Simulation summary

FeSiP₃O₁₁ [R3̄c], at 600 kelvin by r²SCAN+U -> 50% thermal conductivity accumulation frequency at 100 nm grain size 67 cm-1, 90% thermal conductivity accumulation frequency at 100 nm grain size 328 cm-1